Ag2 Ba8 Pt3 (C2/m) was studied in r2SCAN meta-GGA, where its average volume of barium atoms by Bader partitioning equals 40.4 Å³, its average volume of platinum atoms by Bader partitioning equals 45.1 Å³ and its average volume of silver atoms by Bader partitioning equals 53.1 Å³.
Within r2SCAN meta-GGA, NaBiS2 (R-3m) is found to have an average volume of sodium atoms by Bader partitioning of 9.5 Å³, an average volume of bismuth atoms by Bader partitioning of 21.7 Å³ and an average volume of sulfur atoms by Bader partitioning of 32.2 Å³.
Within r2SCAN+rVV10, Ba1 S2 Zn1 (Pnma) is found to have an average volume of barium atoms by Bader partitioning of 26.9 Å³, an average volume of zinc atoms by Bader partitioning of 14.1 Å³ and an average volume of sulfur atoms by Bader partitioning of 30.9 Å³.
Within r2SCAN meta-GGA, Ag3 Ge2 Sr1 (C2/m) is found to have an average volume of strontium atoms by Bader partitioning of 19.8 Å³, an average volume of silver atoms by Bader partitioning of 20.3 Å³ and an average volume of germanium atoms by Bader partitioning of 23.4 Å³.
Ba4 Pd1 Zn3 (Pmm2) was studied in r2SCAN meta-GGA, where its average volume of barium atoms by Bader partitioning equals 34.8 Å³, its average volume of palladium atoms by Bader partitioning equals 36.3 Å³ and its average volume of zinc atoms by Bader partitioning equals 33.8 Å³.
Within r2SCAN meta-GGA, Al3 Mo1 Zr4 (P4/mmm) is found to have an average volume of zirconium atoms by Bader partitioning of 16.9 Å³, an average volume of molybdenum atoms by Bader partitioning of 23.4 Å³ and an average volume of aluminum atoms by Bader partitioning of 20.7 Å³.
Within r2SCAN+rVV10, TlDyS2 (R-3m) is found to have an average volume of thallium atoms by Bader partitioning of 29.2 Å³, an average volume of dysprosium atoms by Bader partitioning of 15.6 Å³ and an average volume of sulfur atoms by Bader partitioning of 28.8 Å³.
Within r2SCAN meta-GGA, EuMgPb2 (P4/mmm) is found to have an average volume of europium atoms by Bader partitioning of 21.6 Å³, an average volume of magnesium atoms by Bader partitioning of 12.2 Å³ and an average volume of lead atoms by Bader partitioning of 39.1 Å³.
Ti4Ta2Mo (P-1) was studied in r2SCAN meta-GGA, where its average volume of titanium atoms by Bader partitioning equals 13.6 Å³, its average volume of tantalum atoms by Bader partitioning equals 22.0 Å³ and its average volume of molybdenum atoms by Bader partitioning equals 21.3 Å³.
C15H15F3N4O2 (P-1) was studied in r2SCAN+rVV10, where its average volume of carbon atoms by Bader partitioning equals 9.2 Å³, its average volume of hydrogen atoms by Bader partitioning equals 5.6 Å³, its average volume of oxygen atoms by Bader partitioning equals 17.2 Å³, its average volume of nitrogen atoms by Bader partitioning equals 12.9 Å³ and its average volume of fluorine atoms by Bader partitioning equals 15.2 Å³.
Within r2SCAN meta-GGA, Zr2Ti5Co2Rh (P4/mbm) is found to have an average volume of zirconium atoms by Bader partitioning of 18.8 Å³, an average volume of titanium atoms by Bader partitioning of 12.1 Å³, an average volume of cobalt atoms by Bader partitioning of 20.0 Å³ and an average volume of rhodium atoms by Bader partitioning of 25.3 Å³.
Within r2SCAN meta-GGA, Hf2 Mg1 (I4/mmm) is found to have an average volume of magnesium atoms by Bader partitioning of 9.6 Å³ and an average volume of hafnium atoms by Bader partitioning of 28.7 Å³.
Within r2SCAN+U+rVV10, Cl6 Rb1 Sc1 V1 (P-31c) is found to have an average volume of rubidium atoms by Bader partitioning of 28.3 Å³, an average volume of scandium atoms by Bader partitioning of 9.6 Å³, an average volume of vanadium atoms by Bader partitioning of 11.3 Å³ and an average volume of chlorine atoms by Bader partitioning of 31.6 Å³.
C4 Ce2 F1 Na3 O12 (P6_3/mmc) was studied in r2SCAN+U, where its average volume of sodium atoms by Bader partitioning equals 8.6 Å³, its average volume of cerium atoms by Bader partitioning equals 16.6 Å³, its average volume of carbon atoms by Bader partitioning equals 3.0 Å³, its average volume of oxygen atoms by Bader partitioning equals 13.9 Å³ and its average volume of fluorine atoms by Bader partitioning equals 14.7 Å³.
Within r2SCAN meta-GGA, Co2 Ni1 Sc6 (Immm) is found to have an average volume of scandium atoms by Bader partitioning of 14.5 Å³, an average volume of cobalt atoms by Bader partitioning of 24.4 Å³ and an average volume of nickel atoms by Bader partitioning of 31.4 Å³.
Ge2 Sb1 Sc6 Se3 (C2/m) was studied in r2SCAN meta-GGA, where its average volume of scandium atoms by Bader partitioning equals 11.6 Å³, its average volume of germanium atoms by Bader partitioning equals 31.2 Å³, its average volume of antimony atoms by Bader partitioning equals 35.2 Å³ and its average volume of selenium atoms by Bader partitioning equals 30.7 Å³.
Br6 I2 Mg1 Tl6 (Fm-3m) was studied in r2SCAN+rVV10, where its average volume of thallium atoms by Bader partitioning equals 33.4 Å³, its average volume of magnesium atoms by Bader partitioning equals 6.3 Å³, its average volume of iodine atoms by Bader partitioning equals 45.2 Å³ and its average volume of bromine atoms by Bader partitioning equals 39.7 Å³.
ScNiIn (Pmma) was studied in r2SCAN meta-GGA, where its average volume of scandium atoms by Bader partitioning equals 11.6 Å³, its average volume of nickel atoms by Bader partitioning equals 18.4 Å³ and its average volume of indium atoms by Bader partitioning equals 23.3 Å³.
KCu3Te2 (C2/m) was studied in r2SCAN meta-GGA, where its average volume of potassium atoms by Bader partitioning equals 22.2 Å³, its average volume of copper atoms by Bader partitioning equals 14.4 Å³ and its average volume of tellurium atoms by Bader partitioning equals 37.9 Å³.
Within r2SCAN+rVV10, C11H12N4O3S (P-1) is found to have an average volume of carbon atoms by Bader partitioning of 8.8 Å³, an average volume of hydrogen atoms by Bader partitioning of 4.7 Å³, an average volume of oxygen atoms by Bader partitioning of 18.1 Å³, an average volume of nitrogen atoms by Bader partitioning of 13.5 Å³ and an average volume of sulfur atoms by Bader partitioning of 25.8 Å³.
Within r2SCAN+U, KLaPuBr6 (P-31c) is found to have an average volume of potassium atoms by Bader partitioning of 23.4 Å³, an average volume of lanthanum atoms by Bader partitioning of 22.2 Å³, an average volume of plutonium atoms by Bader partitioning of 25.1 Å³ and an average volume of bromine atoms by Bader partitioning of 45.6 Å³.
Ag2 F8 Fe1 Sr1 (P2/m) was studied in r2SCAN+U, where its average volume of silver atoms by Bader partitioning equals 17.3 Å³, its average volume of strontium atoms by Bader partitioning equals 16.9 Å³, its average volume of iron atoms by Bader partitioning equals 7.4 Å³ and its average volume of fluorine atoms by Bader partitioning equals 13.9 Å³.
Within r2SCAN+rVV10, cubic perovskite CsPbBr3 is found to have an average volume of cesium atoms by Bader partitioning of 45.4 Å³, an average volume of lead atoms by Bader partitioning of 23.7 Å³ and an average volume of bromine atoms by Bader partitioning of 43.8 Å³.
Within r2SCAN+U+rVV10, Br6 In1 Sn1 V1 (P312) is found to have an average volume of indium atoms by Bader partitioning of 29.5 Å³, an average volume of tin atoms by Bader partitioning of 20.0 Å³, an average volume of vanadium atoms by Bader partitioning of 11.7 Å³ and an average volume of bromine atoms by Bader partitioning of 37.5 Å³.